First-principles data

[r²SCAN+rVV10] WO₂F₂·H₂O [Pmn2₁]: calculated band gap = 3.29 eV
[DFT-r2SCAN] cesium sodium tungsten oxide Cs₃NaW₂O₈ [Pmn2₁]: magnetic moment = 0.00 μB per atom
[DFT-PBEsol] 1 µm layer of doped (1 × 10¹⁵/cm³) InP: ΔEf relative to the binaries = 0.0 meV per atom
[DFT-r2SCAN] LiCa2Zn [Amm2]: volume = 28.5 Å^3/atom
[DFT-PBEsol] NbHf₂CN₂ [P3̄m1]: frequency of the lowest Γ-point optical mode (negative values denote imaginary frequencies) = 120.0 cm^-1
[DFT-HSE06] Li3NbO4 [I-42m]: calculated band gap = 7.09 eV
[DFT-PBE] lanthanum palladium oxide LaPd₃O₄ [Pm3̄n]: volume = 13.2 Å^3/atom
[DFT-PBEsol] titanium tantalum niobium carbide TiTa₂NbC₄ [P2/m]: cell parameter a = 5.398 angstrom, lattice parameter b = 3.121 angstrom, c = 5.404 angstrom
[DFT-PBE] Cs2Al2S3Br2 [P-43m]: density = 2.61 g cm⁻³, decomposition energy ΔEd (compound minus competing phases) = 12 meV per atom, cohesive energy = 3.63 eV/atom
[DFT-r2SCAN] AgTeS [Pmn21]: density = 6.03 g cm⁻³, decomposition energy ΔEd (compound minus competing phases) = 36 meV per atom, cohesive energy = 2.74 eV/atom, density of states at the Fermi level = 0.44 per eV per atom
[DFT-r2SCAN] Li3OF [P63/mmc]: magnetic moment = 0.00 μB per atom
[MS2] WMoGeSi3 [P4mm], Nb substituting for Mo, 1 in 4 (remark: doubtful: it includes the strain energy of another functional's geometry): energy of substitution = 0.04 eV
[r²SCAN+rVV10] LiSi₆S [R3̄m]: volume = 19.4 Å^3/atom
[DFT-r2SCAN] Co₅Ni intermetallic [P3̄m1]: calculated band gap = 0.00 eV
[r²SCAN+U] cesium manganese oxide Cs₃Mn₅O₁₂ [Pm]: density = 3.72 g cm⁻³
[DFT-r2SCAN] Ti₂Cu₂La₂Ba₂O₁₁ [P4/mmm]: largest atom-resolved magnetic moment = 0.50 Bohr magnetons, μ_0M_s = 0.00 T
[DFT-PBEsol] Zr2N2S [P-3m1], -1% biaxial strain in the (0001) plane: calculated minimum vertical band gap = 1.647 eV
[WC] NaNGeO [R3m]: hole effective mass mh* harmonically averaged over directions = 1.314 m_0
[DFT-HSE06] AlPO4 [P-1]: calculated band gap = 7.51 eV [lab value: AlPO4 (phase not stated): optical gap 8.1 eV]
[r²SCAN+U] Ni15O16 [Cmmm]: enthalpy of formation = -1.16 eV/atom
[DFT (LDA)] zirconium hafnium carbide ZrHfC [R3m]: near-Fermi-level density of states (DOS, window half-width ≈ 0.2 eV) = 0.460 states/eV per atom, mean Fermi velocity ⟨vF⟩ = 4.134 10⁵ m/s
[DFT-PBE] molybdenum diselenide, 2D form, two layers, turned 180°, Se over Mo: calculated minimum vertical band gap = 1.480 eV
[DFT-PBE] Mn2NiAg [P4/mmm], (110) surface, 8.1 Å film: highest spin magnetic moment among all atomic sites = 3.757 Bohr magnetons
[DFT-r2SCAN] HfZrPdN [Cmcm]: Fermi velocity (RMS average) = 3.78 10⁵ m/s, plasma energy ratio max(ħω_p)/min(ħω_p) = 1.29
[HSE06@PBE] AlBN2 [P-4m2], -1% biaxial strain in the (110) plane: calculated band gap = 4.36 eV
[MACE-MPA-0 (machine-learned potential)] AlBAs₂ [R3m], -0.8% biaxial strain in the (0001) plane: strain energy = 0.982 meV per atom, mean in-plane stress σ∥ (positive = tensile) = -1.064 GPa
[r²SCAN+rVV10] bismuth-IV: enthalpy of formation = 0.12 eV/atom
[vdW-DF-cx] L10 titanium aluminide, at 8 GPa: (ρλ)_ab = 7.632 10⁻¹⁶ Ω m², product of resistivity and electron mean free path along the c direction = 9.993 10⁻¹⁶ Ω m²
[optB86b-vdW] Li2TiN2 [P-3m1]: density = 3.41 g cm⁻³
[HSE (33% exact exchange) with PBEsol spin-orbit shift] GaSb grown in a hydrogen ambient (10^−3 bar, 700 °C, anion share 0.75) with Zn at a doping level of 10^19.95 cm⁻³ and given a post-growth anneal at 500 °C: acceptor energy level = 0.0106 eV
[r²SCAN+rVV10] LaTaO2F4 [I4/m]: density = 6.27 g cm⁻³, cohesive energy = 6.61 eV/atom
[DFT-PBEsol] NaHg₂ intermetallic, (101̄0)-oriented film, about 14 Å thick, with Ag for the outermost Hg: vacuum work function = 4.00 eV